According to r2SCAN meta-GGA, Hf5NbC6 in C2/m has an elastic constant (C46) of 10.3 GPa.

At the r2SCAN meta-GGA level, W$_{2}$Ta$_{4}$Ti$_{5}$ in No. 2 shows an elastic constant (C11) of 210 GPa, an elastic constant (C12) of 116 GPa, an elastic constant (C13) of 124 GPa, an elastic constant (C22) of 230 GPa, an elastic constant (C23) of 148 GPa and an elastic constant (C33) of 239 GPa.

At the r2SCAN meta-GGA level, Pd$_{2}$Ta$_{3}$ in No. 139 shows an elastic constant (C11) of 260 GPa, an elastic constant (C12) of 223 GPa, an elastic constant (C13) of 170 GPa, an elastic constant (C33) of 268 GPa, an elastic constant (C44) of 104 GPa and an elastic constant (C66) of 118 GPa.

According to r2SCAN+U, CaIrO3-type sodium nickel trifluoride has an elastic constant (C44) of 25.2 GPa, an elastic constant (C55) of 25.2 GPa and an elastic constant (C66) of 41.7 GPa.

According to r2SCAN meta-GGA, ZrSr$_{4}$N$_{4}$ in No. 2 has an elastic constant (C44) of 24.9 GPa, an elastic constant (C55) of 29.6 GPa, an elastic constant (C66) of 35.1 GPa, an elastic constant (C14) of 7.0 GPa, an elastic constant (C15) of 12.3 GPa and an elastic constant (C16) of -1.6 GPa.

At the r2SCAN meta-GGA level, DyRhIn in P-62m shows an elastic constant (C11) of 149 GPa, an elastic constant (C12) of 96.5 GPa, an elastic constant (C13) of 90.6 GPa, an elastic constant (C33) of 130 GPa and an elastic constant (C44) of 45.7 GPa.

According to r2SCAN meta-GGA, ZnPd$_{2}$Ti in No. 59 has an elastic constant (C11) of 285 GPa, an elastic constant (C12) of 95.5 GPa, an elastic constant (C13) of 122 GPa, an elastic constant (C22) of 280 GPa, an elastic constant (C23) of 131 GPa and an elastic constant (C33) of 275 GPa.

At the r2SCAN meta-GGA level, In$_{2}$MgGeO$_{6}$ in No. 146 shows an elastic constant (C15) of 5.7 GPa.

At the r2SCAN meta-GGA level, VRuGa in I4mm shows an elastic constant (C11) of 338 GPa, an elastic constant (C12) of 141 GPa, an elastic constant (C13) of 175 GPa, an elastic constant (C33) of 257 GPa, an elastic constant (C44) of 113 GPa and an elastic constant (C66) of 158 GPa.

According to r2SCAN meta-GGA, YbCsP$_{2}$O$_{7}$ in No. 14 has an elastic constant (C46) of -1.3 GPa.

According to r2SCAN meta-GGA, α-calcium pentafluoroaluminate has an elastic constant (C46) of -17.2 GPa.

At the r2SCAN meta-GGA level, Ca8Mn3N8 in C2/m shows an elastic constant (C46) of 2.1 GPa.

At the r2SCAN+U level, potassium trifluorochromate(II) in No. 12 shows an elastic constant (C46) of -3.4 GPa.

At the r2SCAN+U level, La2CuFeO6 in P21/c shows an elastic constant (C46) of 0.3 GPa.

At the r2SCAN meta-GGA level, SrHfS3 in C2/m shows an elastic constant (C44) of 36.3 GPa, an elastic constant (C55) of 30.3 GPa, an elastic constant (C66) of 32.4 GPa, an elastic constant (C15) of 11.0 GPa, an elastic constant (C25) of 7.5 GPa and an elastic constant (C35) of 27.9 GPa.

At the r2SCAN+rVV10 level, C8H7FO3 in C2 shows an elastic constant (C44) of 3.5 GPa, an elastic constant (C55) of 7.4 GPa, an elastic constant (C66) of 1.9 GPa, an elastic constant (C15) of -1.3 GPa, an elastic constant (C25) of -1.1 GPa and an elastic constant (C35) of -4.2 GPa.

At the r2SCAN meta-GGA level, ferroelectric tin hexathiohypodiphosphate shows an elastic constant (C11) of 45.5 GPa, an elastic constant (C12) of 7.4 GPa, an elastic constant (C13) of 8.9 GPa, an elastic constant (C22) of 23.9 GPa, an elastic constant (C23) of 11.0 GPa and an elastic constant (C33) of 19.7 GPa.

At the r2SCAN+rVV10 level, V$_{2}$MnTe$_{6}$ in No. 12 shows an elastic constant (C46) of 11.7 GPa.

At the r2SCAN meta-GGA level, Ni$_{2}$BaP$_{3}$ in No. 63 shows an elastic constant (C44) of 25.6 GPa, an elastic constant (C55) of 64.3 GPa and an elastic constant (C66) of 23.2 GPa.

According to r2SCAN+rVV10, C$_{14}$H$_{16}$ in No. 2 has an elastic constant (C11) of 22.1 GPa, an elastic constant (C12) of 5.6 GPa, an elastic constant (C13) of 4.4 GPa, an elastic constant (C22) of 30.9 GPa, an elastic constant (C23) of 4.6 GPa and an elastic constant (C33) of 20.5 GPa.

According to r2SCAN meta-GGA, IrNi$_{3}$Sr$_{2}$Ge$_{4}$ in No. 115 has an elastic constant (C11) of 158 GPa, an elastic constant (C13) of 80.7 GPa, an elastic constant (C33) of 139 GPa and an elastic constant (C44) of 70.9 GPa.

According to r2SCAN meta-GGA, Mo$_{5}$VSi$_{2}$ in No. 115 has an elastic constant (C11) of 491 GPa, an elastic constant (C12) of 138 GPa, an elastic constant (C13) of 143 GPa, an elastic constant (C33) of 482 GPa, an elastic constant (C44) of 127 GPa and an elastic constant (C66) of 123 GPa.

According to r2SCAN+rVV10, silver(II) hexafluoroantimonate in No. 2 has an elastic constant (C44) of 11.3 GPa, an elastic constant (C55) of 17.3 GPa, an elastic constant (C66) of 5.3 GPa, an elastic constant (C14) of -3.2 GPa, an elastic constant (C15) of -1.5 GPa and an elastic constant (C16) of -0.1 GPa.

At the r2SCAN meta-GGA level, Cr$_{2}$P$_{3}$ in No. 12 shows an elastic constant (C11) of 222 GPa, an elastic constant (C12) of 59.5 GPa, an elastic constant (C13) of 9.5 GPa, an elastic constant (C22) of 163 GPa, an elastic constant (C23) of 50.3 GPa and an elastic constant (C33) of 243 GPa.

According to r2SCAN meta-GGA, Ca2Pt4InSi3 in P-4m2 has an elastic constant (C11) of 170 GPa, an elastic constant (C12) of 80.9 GPa, an elastic constant (C13) of 120 GPa, an elastic constant (C33) of 196 GPa, an elastic constant (C44) of 44.6 GPa and an elastic constant (C66) of 12.2 GPa.

According to r2SCAN+U, V$_{2}$O$_{2}$F$_{3}$ in No. 2 has an elastic constant (C45) of -0.3 GPa, an elastic constant (C46) of -5.5 GPa and an elastic constant (C56) of 2.2 GPa.

At the r2SCAN meta-GGA level, YSi3N5 in P212121 shows an elastic constant (C44) of 99.1 GPa, an elastic constant (C55) of 98.8 GPa and an elastic constant (C66) of 113 GPa.

According to r2SCAN+rVV10, UPb$_{2}$Na$_{2}$S$_{6}$ in No. 12 has an elastic constant (C44) of 16.2 GPa, an elastic constant (C55) of 16.9 GPa, an elastic constant (C66) of 20.8 GPa, an elastic constant (C15) of -6.8 GPa, an elastic constant (C25) of 5.4 GPa and an elastic constant (C35) of -2.5 GPa.

According to r2SCAN+rVV10, AuBa$_{5}$As in No. 11 has an elastic constant (C44) of 7.6 GPa, an elastic constant (C55) of 7.1 GPa, an elastic constant (C66) of 3.7 GPa, an elastic constant (C15) of 1.2 GPa, an elastic constant (C25) of -0.9 GPa and an elastic constant (C35) of -2.8 GPa.

According to r2SCAN meta-GGA, potassium hexafluororuthenate(V) in No. 166 has an elastic constant (C11) of 39.4 GPa, an elastic constant (C12) of 20.2 GPa, an elastic constant (C13) of 9.0 GPa, an elastic constant (C33) of 42.0 GPa, an elastic constant (C44) of 7.5 GPa and an elastic constant (C14) of 0.0 GPa.

At the r2SCAN meta-GGA level, Sr$_{2}$GeF$_{8}$ in No. 12 (remark: elastically unstable) shows an elastic constant (C44) of 14.9 GPa, an elastic constant (C55) of 46.7 GPa, an elastic constant (C66) of 5.6 GPa, an elastic constant (C15) of -8.8 GPa, an elastic constant (C25) of 12.0 GPa and an elastic constant (C35) of -0.7 GPa.

According to r2SCAN meta-GGA, AgTiZr$_{4}$ in No. 123 has an elastic constant (C11) of 140 GPa, an elastic constant (C12) of 72.0 GPa, an elastic constant (C13) of 87.1 GPa, an elastic constant (C33) of 112 GPa, an elastic constant (C44) of 55.7 GPa and an elastic constant (C66) of 27.8 GPa.